Computed values

| crystal | symmetry | theory | result |
|---|---|---|---|
| PrRhGe<sub>3</sub> | I4mm | r²SCAN | volume of the unit cell (10 atoms) 195.8 Å³ |
| Nb<sub>2</sub>CrMo<sub>3</sub> | R-3m | HSE | cell volume V (hexagonal axes) 288.9 Å³; number of formula units Z 3 |
| V4GeSn3 | Cm | r2SCAN+rVV10 | volume of the conventional unit cell 313.0 Å³; number of formula units Z 2 |
| Hg<sub>3</sub>ZnS<sub>4</sub> | R3m | HISS | unit-cell volume (hexagonal axes) 573.5 Å³; number of formula units Z 3 |
| Si5N6 | P21/m | r²SCAN | cell volume V 293.9 Å³; number of formula units Z 2 |
| AgCd | Pm-3m | r²SCAN | unit cell volume 37.52 Å³; number of formula units Z 1; volume per atom 18.76 Å³ |
| MoTiN<sub>2</sub> | P-6m2 | AM05 | unit cell volume (4 atoms) 38.31 Å³ |
| PmN | Fm-3m | r²SCAN | cell volume V 132.9 Å³; number of atoms in the cell 8 |
| Mg2SnSiP4 | I-4 | LDA | volume of the unit cell 354.9 Å³; number of formula units Z 2 |
| CrTaS<sub>4</sub> | Cmmm | GGA-PBEsol | volume of the unit cell 221.0 Å³; number of atoms in the cell 12 |
| CsCl-type RuSi | Pm-3m | revPBE | unit cell volume 25.50 Å³; number of atoms in the cell 2 |
| Si<sub>5</sub>C<sub>3</sub>Ge<sub>2</sub> | R3m | MACE-MPA-0 (machine-learned potential) | volume of the unit cell (hexagonal axes, 30 atoms) 444.3 Å³; volume per atom 14.81 Å³ |
| Mn<sub>2</sub>Pd<sub>4</sub>InSb | R-3m | GGA-PBEsol | conventional cell volume (hexagonal axes) 380.5 Å³; number of atoms in the cell 24 |
| KTl | Cmce | r²SCAN | unit-cell volume 1924 Å³; number of atoms in the cell 48 |
| Pb<sub>3</sub>Sn<sub>2</sub>MgS<sub>6</sub> | C2/m | r²SCAN | cell volume (24 atoms) 594.7 Å³; volume per atom 24.78 Å³ |
| SrMg4S5 | C2/m | GGA-PBEsol | volume of the conventional unit cell (Z = 2) 384.2 Å³ |
| rock salt YSe | - | HSE | unit cell volume 188.9 Å³; number of atoms in the cell 8 |
| YRhWO<sub>6</sub> | P2<sub>1</sub> | r²SCAN | unit cell volume (18 atoms) 250.6 Å³ |
| CaSb2O4 | P42/mbc | r²SCAN | cell volume V 524.2 Å³; number of formula units Z 4 |
| Heusler Ni<sub>2</sub>HfAl | - | PET-OMat (a learned potential that was trained on PBE), at its own relaxed structure and not DFT's | unit cell volume 223.8 Å³; number of formula units Z 4 |
| Re<sub>3</sub>Se<sub>2</sub>Te<sub>4</sub> | P-6m2 | r2SCAN+rVV10 | unit cell volume 225.8 Å³; number of atoms in the cell 9 |
| Ge<sub>2</sub>Si<sub>3</sub> | Cm | GFN1-xTB (tight binding) | volume of the conventional unit cell 457.0 Å³; number of formula units Z 4 |
| IrNiSi<sub>2</sub> | Pmc2<sub>1</sub> | GGA-PBEsol | volume of the unit cell 103.9 Å³; number of atoms in the cell 8; volume per atom 12.98 Å³ |
| ordered Mg<sub>0.25</sub>Hg<sub>0.75</sub>S | Pm | GGA-PBEsol | unit cell volume 197.8 Å³; number of atoms in the cell 8; volume per atom 24.72 Å³ |